monoclinic AuGaSi [C2/m] | r²SCAN | states at Fermi level with spin-orbit coupling 0.28 per eV per atom
monoclinic AlPSe [C2/m], at 300 K | r²SCAN+rVV10 | lattice thermal conductivity 12 W/(m K) | isotopically pure lattice thermal conductivity 12 W/(m K) | lattice thermal conductivity in 100 nm grains 6.9 W/(m K) | lattice thermal diffusivity 7.6 mm²/s | isochoric heat capacity 1.53 MJ/(m³ K) | heat capacity weighted anharmonic linewidth percent of frequency 0.84
Li4FeSbPo2O12 [P1] | r²SCAN | field gradient Vzz (Fe) 3.29 ×10²¹ V/m² | field gradient's asymmetry (Fe) 0.21 | field gradient Vzz (Sb) -3.63 ×10²¹ V/m² | field gradient's asymmetry (Sb) 0.05 | quadrupole coupling size (Sb) 47.7 MHz | highest NQR line (Sb) 14.3 MHz
monoclinic NiCu3Zn2 [C2/m] | r²SCAN | states at the Fermi level 0.28 per eV per atom
LaAgSn2Te4 [P2/m] | r²SCAN+rVV10 | electrons per atom (filled shells, Ag 4d) 9.9 | band centre from the valence band top (filled shells, Ag 4d) -4.03 eV | electrons per atom (filled shells, La 5d) 1.9 | electrons per atom (filled shells, La 4f) 0.2 | band centre from the valence band top (filled shells, La 4f) -1.88 eV | electrons per atom (filled shells, Sn 5s) 1.9
EuNiAl9 [P63/mmc] | r²SCAN | states at the Fermi level per eV per atom of its element (Eu 5d) 0.40 | states at the Fermi level per eV per atom of its element (Eu 4f) 0.30 | states at the Fermi level per eV per atom of its element (Ni 3d) 0.24 | states at the Fermi level per eV per atom of its element (Al 3p) 0.19
BaCaCd2Bi4 [Imma] | vdW-DF2 (remark: doubtful) | density of states within about 0.4 eV of the Fermi level 0.297 states/eV per atom
Ta4MnFe [P4/nmm] | r²SCAN | net moment 0.0 μB/atom
orthorhombic Sr3Zn2Ga3 [Cmcm] | r²SCAN, with independent particles | film's extinction coefficient k at 365 nm 2.67 | film's refractive index n at 365 nm 1.91
monoclinic InGa2NSb2 [Cm] | PET-MAD-S 1.6 (machine-learned potential) | lowest optical phonon at the zone centre (negative if imaginary) 49.09 cm⁻¹
orthorhombic LaCo2Zn3 [Pmma] | r²SCAN | elastic constant (C44) 41.9 GPa | elastic constant (C55) 42.5 GPa | elastic constant (C66) 51.7 GPa
monoclinic La4PtPS2 [P2/m] | r²SCAN+rVV10 | bulk modulus 79 GPa
Al3B2As5 [R3m], -1.2% biaxial strain in the (10-10) plane | PBEsol | lowest optical phonon at the zone centre (negative if imaginary) 45.51 cm⁻¹
AuCu deposited on aluminum arsenide (001) | r²SCAN | interface energy 0.65 J/m²
tetragonal Ti3SiO6 [P4/nmm] | r²SCAN+U | largest atomic moment 1.16 μB | magnetisation 0.00 T | lead of parallel spins over the best other order -35 meV per magnetic atom
orthorhombic Ca2ZrSe4 [Pbam] | r²SCAN+rVV10 | rms displacement at 298 K (Se, a) 0.098 Å | rms displacement at 298 K (Se, b) 0.103 Å | rms displacement at 298 K (Se, c) 0.094 Å
monoclinic Mn2PtAu6 [C2/m] | r²SCAN | electrons per atom (filled shells, Mn 3d) 5.5 | band centre from the Fermi level (filled shells, Mn 3d) -3.45 eV | electrons per atom (filled shells, Pt 5d) 9.2 | band centre from the Fermi level (filled shells, Pt 5d) -3.06 eV | electrons per atom (filled shells, Au 5d) 9.7 | band centre from the Fermi level (filled shells, Au 5d) -4.67 eV
orthorhombic Ta3MnSe8 [Imm2], selenium-site bismuth (site 4 of 4), 1 in 16 | r²SCAN+rVV10 (remark: not the ground state) | lattice constant a 3.499 Å | lattice constant b 25.41 Å | lattice constant c 6.038 Å | mean distance from the doped site to its 3 nearest neighbours 3.003 Å | change in volume per atom 2.579 %
orthorhombic Sc2CrTeO8 [Cmmm] | r²SCAN and HSE06 | highest polar longitudinal frequency 869 cm-1
orthorhombic CaAu10Al2(021) surface [Fmmm] | r²SCAN | work function 4.6 eV
ZrO2 [P42/nmc], Ru on Zr's site | HSE06 (remark: further charges may be stable) | transition level above valence band (+4/+2) 1.07 eV | transition level below conduction band (+4/+2) 4.65 eV | transition level above valence band (+2/+1) 1.20 eV | transition level below conduction band (+2/+1) 4.51 eV | transition level above valence band (+1/0) 2.39 eV | transition level below conduction band (+1/0) 3.33 eV
orthorhombic Sr6Au2Ga [Fmmm] | r²SCAN+rVV10 | elastic constant (C44) 11.6 GPa | elastic constant (C55) 22.4 GPa | elastic constant (C66) 11.2 GPa
monoclinic La6CN2 [C2/m] | r²SCAN+rVV10 | states at the Fermi level per eV per atom of its element (La 5d) 0.59 | states at the Fermi level per eV per atom of its element (La 4f) 0.070 | states at the Fermi level per eV per atom of its element (C 2p) 0.12 | states at the Fermi level per eV per atom of its element (N 2p) 0.051
trigonal HfZrZn2Ga2 [P-3m1] | r²SCAN | absorption of a small sphere in water (400 to 700 nm) 12 μm²/μm³ | absorption of a small sphere in water (700 to 1350 nm) 4.8 μm²/μm³